First-principles data

When Pd3InAl2 [P4/mmm] is calculated with DFT-r2SCAN, the resistivity times mean free path along worst axis is 18.3 ×10⁻¹⁶ Ω m².